| crystal | symmetry | case | experiment | theory | surface electron affinity [eV] |
|---|---|---|---|---|---|
| Ge7Si25 | P1, triclinic | (110) surface, Ge4Si4 termination above GeSi7, from the bulk band edges | - | DFT (r2SCAN) | 4.1 |
| Ca5S4Se | C2/m, monoclinic | (110) surface, 7.6 Å film | - | MS1 | 2.1 |
| SrTiB2O6 | R-3, rhombohedral | (0001) surface, half a plane of Sr termination above BO3, from the bulk band edges | - | DFT (r2SCAN) | 1.3 |
| Ruddlesden-Popper SnBa2O4 | - | (100) surface, SnBa2O4 termination above SnBa2O4, from the bulk band edges | - | hybrid DFT (HSE06) | 0.9 |
| ZrBaGeO5 | C2/c, monoclinic | (130) surface, 2 O termination above O, from the bulk band edges | - | DFT (r2SCAN) | 2.5 |
| Ta7LaO19 | P-6c2, hexagonal | (0001) surface, half a plane of O termination above O, from the bulk band edges | - | hybrid DFT (HSE06) | 5.4 |
| GaBiO3 | R-3, rhombohedral | (11-20) surface, 10.3 Å film | - | DFT (LDA) | 3.5 |
| MgO | - | (110) surface, half a plane of MgO termination above MgO, from the bulk band edges | MgO (Fm-3m): surface electron affinity = 0.85 eV | hybrid DFT (HSE06) | -0.3 |
| Cu7LaO12 | Im-3, cubic | (100) surface, LaCu3O4 termination above 2 O, from the bulk band edges | - | hybrid DFT (HSE06) | 4.1 |
| Sr3Cu2Sc2O5S2 | I4/mmm | (103) surface, ending in Sr over CuO (out of CuScO2) and S, from the bulk band edges | - | hybrid DFT (HSE06) | 0.4 |
| TiLaSbO6 | P-31c, trigonal | (0001) surface, half a plane of La termination above 3 O, from the bulk band edges | - | hybrid DFT (HSE06) | 1.0 |
| C12H12Br3N2Sb | P-1, triclinic | (-111) surface, H (out of CH2) termination above H, half a plane of H, half a plane of H, CH (out of CH2) and C, from the bulk band edges | - | r2SCAN+rVV10 | 2.8 |